Calculated properties

1. Sc5Zn2Te (I4/mcm): DFT (r2SCAN) interstitial electron count per f.u. 0.31
2. Pd8CuSb2 (Immm): DFT (r2SCAN) average atomic basin volume of palladium from Bader analysis 16.5 Å^3, average atomic basin volume of copper from Bader analysis 11.8 Å^3, average atomic basin volume of antimony from Bader analysis 16.5 Å^3
3. YMgZn (Pnma): DFT (r2SCAN) (remark: metallic, and in good metals electrons carry most of the heat) bulk-to-shear modulus ratio 1.82, longitudinal sound velocity 4.73 km/s, shear wave velocity 2.67 km/s, average sound speed v_avg 2.97 km/s, Θ_D 314 K, amorphous limit of the lattice thermal conductivity 0.71 W m⁻¹ K⁻¹
4. MgZnTe2 (I-42d), point defect Sm_Zn: r²SCAN+rVV10 with HSE06 band edges (remark: further charges may be stable) zero-phonon transition energy for hole capture by the q = 0 defect 2.25 eV, relaxation energy for hole capture in charge state 0 0.17 eV, avg. phonon energy (h⁺ capture at q = 0) 24 meV, lower limit on the Huang–Rhys factor for hole capture by a center of charge 0 7.1, classical hole capture barrier from the configuration coordinate diagram (initial charge 0) 6.35 eV, luminescence band maximum for radiative capture of a hole by the defect with charge 0 2.08 eV
5. tetragonal FePt(001) grown on cubic GaSb(100): r²SCAN+rVV10 shortest nearest-neighbour distance across the interface 2.49 Å, interface dipole barrier 0.241 eV
6. FrMgAlF6 (Imma): DFT (r2SCAN) Al–F nearest-neighbor distance 1.79 Å, Mg–F nearest-neighbor distance 1.95 Å, Fr–F nearest-neighbor distance 3.05 Å
7. La2CuN2 (I4/mmm): DFT (r2SCAN) reflectivity at 450 nm 23 %, reflectivity at 550 nm 23 %, reflectivity at 633 nm 25 %, reflectivity at 650 nm 24 %
8. La2Mg3Pd2 (C2/m): DFT (r2SCAN) density of electronic states at ε_F 0.60 per eV per atom
9. Ca2Pd3Ga2 (C2/m): DFT (r2SCAN) real permittivity ε′ at 633 nm -5.3, imaginary part of the dielectric constant at a wavelength of 633 nm 10
10. Sr8Rh3Ag2 (Cmmm): DFT (r2SCAN) colour parameter L* 80, color coordinate a* 2, colour coordinate b* 0.00, CIELAB chroma 2
11. caesium tetrafluoroaluminate (P-62m), point defect V_Cs[0], cesium chemical potential at its upper limit: DFT (r2SCAN) defect formation energy (no ionic relaxation) 7.73 eV, change in total magnetization 1 μB
12. CrMnFe (P3m1): DFT (r2SCAN) colour parameter L* 80, color coordinate a* 0.00, colour coordinate b* 1, CIELAB chroma 1
13. Fr2KPuBr6 (Fm-3m): r²SCAN+U zz component of the Fr electric-field-gradient tensor in its principal axis system 0.035 ×10²¹ V/m², Fr-site field-gradient asymmetry parameter 0.00, zz component of the K electric-field-gradient tensor in its principal axis system -0.116 ×10²¹ V/m², K-site field-gradient asymmetry parameter 0.00, absolute value of the nuclear quadrupole coupling constant of potassium 0.169 MHz, highest-frequency K NQR line 0.085 MHz
14. rock-salt BaO (Fm-3m), +2.4% uniaxial strain along [001]: DFT (r2SCAN) calculated band gap E_g 2.33 eV; vs experiment: unstrained BaO (Fm-3m): band gap = 4.2 eV (single crystal)
15. NaErO2 (C2/c), at T = 600 K: DFT (r2SCAN) lattice thermal conductivity (κ_l) along [100] 2.6 W m⁻¹ K⁻¹, lattice thermal conductivity along the b axis 2.6 W m⁻¹ K⁻¹, κ_L along c 3.2 W m⁻¹ K⁻¹
16. smithsonite (zinc(II) carbonate), point defect Eu_Zn, under the most favorable growth conditions for the defect: r²SCAN with HSE06 band edges energy of defect formation with the Fermi level at the gap centre 1.27 eV